First-principles data

TiCCl4F4 (P-1); r²SCAN+rVV10; net magnetic moment: 0.00 μB per atom
NaInTe2 (I-42d, No. 122); HSE06; net magnetic moment: 0.00 μB per atom
Ba2Ce2Th3O11 (R-3m, No. 166); r²SCAN+U (remark: the magnetic order is undecided); net magnetic moment: 0.11 μB per atom
La2RuN3 (Immm, No. 71); PBEsol (remark: the magnetic order is undecided); net magnetic moment: 0.00 μB per atom
Ba3N4 (C2); r²SCAN+rVV10 (remark: the magnetic order is undecided); net magnetic moment: 0.00 μB per atom
CaBiF6 (P42/m, No. 84); PBEsol; net magnetic moment: 0.00 μB per atom
Y2PBr2 (R-3m, No. 166); r²SCAN+rVV10; net magnetic moment: 0.00 μB per atom
Pt4SnSe6 (P3m1, No. 156); HSE06; net magnetic moment: 0.00 μB per atom
W2Te3O15 (C2/c, No. 15); r²SCAN; net magnetic moment: 0.00 μB per atom
GePH (P3m1); r²SCAN+rVV10; net magnetic moment: 0.00 μB per atom
ScV2B4 (Immm, No. 71); r²SCAN; net magnetic moment: 0.00 μB per atom
W6Co7 mu phase; r²SCAN; net magnetic moment: 0.46 μB per atom
WIrSi (Pnma); PBE; net magnetic moment: 0.00 μB per atom
ordered Na0.5Li0.5TlS2 (I-4m2, No. 119); r²SCAN; net magnetic moment: 0.00 μB per atom
BaSrPd2 (Fm-3m); r²SCAN; net magnetic moment: 0.00 μB per atom
CeMg2Ge2 (P-3m1, No. 164); PBE; net magnetic moment: 0.00 μB per atom
Cs2MnCl6 (Fm-3m, No. 225); r²SCAN+rVV10; net magnetic moment: 0.00 μB per atom
V2F5 (C2/c, No. 15); r²SCAN+U; net magnetic moment: 0.71 μB per atom
Tc3Sb7 (Im-3m, No. 229); r²SCAN (remark: the magnetic order is undecided); net magnetic moment: 0.05 μB per atom
KMnO2 (C2/m, No. 12); r²SCAN+rVV10; net magnetic moment: 0.00 μB per atom
NaSn (Cmcm, No. 63); r²SCAN; net magnetic moment: 0.00 μB per atom
Cr2PdPt (P4/mmm, No. 123); PBE; net magnetic moment: 0.00 μB per atom
β-LiRhO2; r²SCAN; net magnetic moment: 0.00 μB per atom
KLiTiO3 (Cmcm, No. 63); HSE06; net magnetic moment: 0.00 μB per atom
SrIrP (P213); r²SCAN; net magnetic moment: 0.00 μB per atom
Ni2B (I4/mcm); r²SCAN; net magnetic moment: 0.00 μB per atom
La4Ac2O6Te3 (Immm, No. 71); r²SCAN; net magnetic moment: 0.00 μB per atom
CsHgScSe3 (Cmcm, No. 63); r²SCAN+rVV10; net magnetic moment: 0.00 μB per atom
GaSn3F9 (R-3, No. 148); r²SCAN+rVV10; net magnetic moment: 0.00 μB per atom
Li3PbI5 (Cm); r²SCAN+rVV10; net magnetic moment: 0.00 μB per atom
NaTaWO6 (R3, No. 146); r²SCAN; net magnetic moment: 0.00 μB per atom
SrMn2OF4 (I41/a, No. 88); r²SCAN+U; net magnetic moment: 0.00 μB per atom